Computed values

Task: estimate the r2SCAN+U result for Ru-1212 (Sr2EuCu2RuO8) [P4/mmm].
Answer: formation enthalpy -2.09 eV/atom

Q: What does r2SCAN shifted to the HSE06 gap give for Ca2CuNSe [P4/mmm]?
A: The calculated onset energy in excess of the band gap Eg is 0.85 eV, the direct-transition absorption onset at α = 10 × 10⁴ cm⁻¹ is 2.88 eV, the α_direct at λ = 589 nm is 0.00 per μm and the limiting efficiency of a 0.5-micrometre-thick solar cell based on the direct absorption spectrum is 9.0 %.